Crystal	Space group	System	Method	Remark	Result
NiPd₂F₈	C2/m	-	r2SCAN+U	-	m_h* (⊥ ab plane) 2.0 m₀; hole effective mass along the a axis 11 m₀; m*_h,b 21 m₀
Cs₃PaSn₂S₆	C2/m	-	r2SCAN+rVV10	-	protactinium electric field gradient (V_zz) 19.8 ×10²¹ V/m²; Pa quadrupolar asymmetry parameter η_Q 0.12; tin electric field gradient (V_zz) -0.96 ×10²¹ V/m²; Sn quadrupolar asymmetry parameter η_Q 0.67
RbSrRhF₆	F4̄3m	-	DFT-PBEsol	-	lowest zone-centre optic mode frequency (negative when imaginary) -108.0 1/cm; direction-averaged optical dielectric constant 2.651; zero-frequency electronic refractive index (directional average) 1.628; n_e − n_o 0.000
Mg₂Ni₃Ga	P6₃/mmc	-	DFT (r2SCAN)	-	D(E_F) 0.45 per eV per atom
RbRa₂Ni₂F₉	R3m	-	r2SCAN+U	-	maximum phonon wavenumber 486 1/cm; highest zone-centre LO frequency 484 1/cm; centroid of the phonon DOS 214 1/cm; Debye temperature θ_D from the average phonon frequency 411 K; largest gap in the phonon spectrum 0 1/cm; energy of zero-point lattice vibrations 39.8 meV/atom
Ga₃AlO₆	P1̄	Mg_Ga, site multiplicity 2, Wyckoff letter i, coordinates 0.08, 0.32, 0.19	r2SCAN with HSE06 band edges	further charges may be stable	zero-phonon line for electron capture in charge state 0 3.30 eV; reorganisation energy λ for electron capture by a centre of charge 0 1.17 eV; avg. phonon energy (e⁻ capture at q = 0) 62 meV; lower bound to the Huang-Rhys S factor for electron capture at a centre in charge state 0 18.8; classical barrier height E_b for radiationless electron capture at defect charge 0 0.97 eV; luminescence band maximum for radiative capture of an electron by the defect with charge 0 2.13 eV
Y₃Se₄	C2/m	-	r2SCAN+rVV10	-	plasma frequency along the a axis 2.87 eV; unscreened plasma frequency along b 3.77 eV; intraband plasma frequency for c-axis polarisation 2.90 eV; ω_p (maximum over directions) 3.77 eV
TiCoNiCu	Pmmm	-	DFT (r2SCAN)	-	nearest-neighbour bond length d(Ni–Cu) 2.47 Å; nearest-neighbour bond length d(Ti–Co) 2.47 Å
Y₄PTeS₂	P2/m	-	DFT (r2SCAN)	-	reflection dip wavelength λ_dip 470 nm; reflectivity at the dip 20 %
AgZnGaSe₃	Cm	-	r2SCAN + spin-orbit coupling	The undoped crystal's own electrons and holes change the coefficient by 10 μV/K or more up to 10¹⁸ per cm³ at 600 K and up to 10¹⁹ at 900 K, and the second set's often at heavier doping and lower temperature too. Those values, of which some even have their sign reversed, hang on the gap, and on giving electrons and holes the same relaxation time. r2SCAN usually makes a gap too narrow. HSE06 gives these bands a gap of 1.14 eV	undoped Seebeck coefficient at 600 K in the density-of-states scattering model -451 μV/K; undoped Seebeck coefficient at 900 K in the density-of-states scattering model -294 μV/K
Ca2CrO4Cl	Pbcm	-	r2SCAN+U	-	avg. Bader charge (Ca) 1.64 e; avg. Bader charge (Cr) 2.08 e; avg. Bader charge (Cl) -0.81 e; avg. Bader charge (O) -1.13 e
Hf₃Ni₂Si₃	Cmcm	-	DFT (r2SCAN)	-	reflectivity at 450 nm 45 %; reflectivity at 550 nm 47 %; reflectivity at 633 nm 48 %; reflectivity at 650 nm 48 %